Simulation summary

Ba2ZnGeN (P2_1/m, monoclinic) by r2SCAN+rVV10 → plasma frequency 2.29 eV, rms Fermi velocity 4.01 ×10⁵ m/s, resistivity times mean free path 46.3 ×10⁻¹⁶ Ω m², lowest plasma frequency 0.61 eV, highest plasma frequency 3.83 eV, resistivity times mean free path along best axis 18.5 ×10⁻¹⁶ Ω m²
Au7Zn2Ga (C2/c, monoclinic) by r2SCAN → plasma frequency 5.97 eV, rms Fermi velocity 9.31 ×10⁵ m/s, resistivity times mean free path 13.6 ×10⁻¹⁶ Ω m², lowest plasma frequency 5.67 eV, highest plasma frequency 6.28 eV, resistivity times mean free path along best axis 12.4 ×10⁻¹⁶ Ω m²
PtAg8Au2 (Immm, orthorhombic) by r2SCAN → plasma frequency 6.15 eV, rms Fermi velocity 9.79 ×10⁵ m/s, resistivity times mean free path 13.4 ×10⁻¹⁶ Ω m², lowest plasma frequency 5.80 eV, highest plasma frequency 6.66 eV, resistivity times mean free path along best axis 12.0 ×10⁻¹⁶ Ω m²
ScCoAs (P-62m, hexagonal) by r2SCAN → plasma frequency 1.56 eV, rms Fermi velocity 2.97 ×10⁵ m/s, resistivity times mean free path 61.6 ×10⁻¹⁶ Ω m², lowest plasma frequency 1.40 eV, highest plasma frequency 1.83 eV, resistivity times mean free path along best axis 46.2 ×10⁻¹⁶ Ω m²